Calculated properties

Ga₂Hf₃ in #127 by PET-OMAD-S (machine-learned potential) → unit cell volume 188.1 Å³, number of formula units Z 2
Sc₂S₂BrI in #25 by HSE06+D3(BJ) → unit cell volume (6 atoms) 155.9 Å³
AlCdCuSe₃ in #8 by DFT-PBEsol → conventional cell volume (Z = 2) 280.3 Å³
Hg₂Cd₃Se₅ in #160 by DFT-PBEsol → unit cell volume (hexagonal axes) 856.6 Å³, number of formula units Z 3
HfBi₂CaO₆ in #187 by hybrid DFT (HSE06) → unit cell volume (Z = 1) 155.5 Å³
Ni2AuCu in C2/m by DFT (r2SCAN) (remark: doubtful) → volume of the unit cell 100.2 Å³, number of formula units Z 2, volume per atom 12.53 Å³
IrRhTiMg in #216 by DFT (r2SCAN) → conventional cell volume (16 atoms) 232.5 Å³
Cr₂BaAs₂ in #139 by MACE-MPA-0 (machine-learned potential) (remark: not the ground state; doubtful: it relaxed to a cell whose proportions differ from the given one's by over 8%) → unit cell volume (Z = 2) 208.7 Å³, volume per atom 20.87 Å³